[MACE-MPA-0 (machine-learned potential)] calcium zinc oxide CaZn₅O₆ (P31m): conventional cell volume = 158.2 Å³, number of formula units Z = 1, volume per atom = 13.18 Å³
[MACE-MPA-0 (machine-learned potential)] zinc hafnium zirconium oxide Zn₂HfZrO₆ (P4/mmm): conventional cell volume (10 atoms) = 138.6 Å³
[r2SCAN meta-GGA] molybdenum tungsten nitride MoW₃N₈ (P6̄m2): conventional cell volume = 114.0 Å³, number of formula units Z = 1, volume per atom = 9.502 Å³
[r2SCAN meta-GGA] D022 TiAl₃: conventional cell volume (8 atoms) = 125.2 Å³, volume per atom = 15.65 Å³
[r2SCAN+rVV10] SnTi₂S₂Se₄ (C2): conventional cell volume (18 atoms) = 411.7 Å³
[r2SCAN meta-GGA] ZnSb₂SeSCl₂ (Cm): conventional cell volume (14 atoms) = 372.4 Å³
[DFT (PBEsol)] CdAs₂O₆ (P3̄1m): conventional cell volume = 100.8 Å³, number of formula units Z = 1
[r2SCAN meta-GGA] Hf9Ti11Si12 (P-62m): conventional cell volume = 530.2 Å³, number of atoms in the cell = 32, volume per atom = 16.57 Å³